A (001)-oriented surface of orthorhombic Mo<sub>9</sub>Se<sub>11</sub> (top layer 3 Se, then 3 Mo) was studied in r2SCAN, where its tensile surface stress averaged over directions equals 0.3 N/m.
A (110)-oriented surface of orthorhombic Ti<sub>3</sub>VN<sub>4</sub> [Cmmm] (top layer half a layer of TiV, then 2 N) was studied in r2SCAN, where its tensile surface stress averaged over directions equals 0.1 N/m.
Within r2SCAN, a (110)-oriented surface of cubic ordered Ba<sub>0.25</sub>Sr<sub>0.5</sub>Ca<sub>0.25</sub> [Fm-3m] (top layer BaSr<sub>2</sub>Ca, then BaSr<sub>2</sub>Ca) is found to have a tensile surface stress averaged over directions of -0.1 N/m.
Within r2SCAN, a (100)-oriented surface of orthorhombic La<sub>5</sub>Ni<sub>6</sub>In<sub>11</sub> [Cmmm] (top layer In, then 2 La) is found to have a tensile surface stress averaged over directions of 2.0 N/m.
Within r2SCAN, the (001) surface of ThPSe [P4/nmm] (ending in Se over Th) is found to have a tensile surface stress averaged over directions of 2.2 N/m.
A (100)-oriented surface of monoclinic La<sub>2</sub>Y<sub>3</sub>Pd<sub>2</sub> [C2/m] (top layer half a layer of Y, then Y and LaPd) was studied in r2SCAN, where its tensile surface stress averaged over directions equals 0.4 N/m.
Within r2SCAN, the (110) surface of ZnRuO4 [P2/c] (ending in 2 O over ZnRu) is found to have a tensile surface stress averaged over directions of -0.1 N/m.
A (001)-oriented surface of monoclinic Sc<sub>7</sub>C<sub>5</sub> [C2/m] (top layer half a layer of C, then Sc) was studied in r2SCAN, where its tensile surface stress averaged over directions equals 1.7 N/m.
A (0001)-oriented surface of C40 niobium disilicide [P6<sub>2</sub>22] (top layer NbSi<sub>2</sub>, then NbSi<sub>2</sub>) was studied in r2SCAN, where its tensile surface stress averaged over directions equals 3.7 N/m.
Within r2SCAN, a (001)-oriented surface of orthorhombic Zr<sub>4</sub>GeN<sub>2</sub> [Cmcm] (top layer half a layer of ZrGe, then Zr) is found to have a tensile surface stress averaged over directions of 2.6 N/m.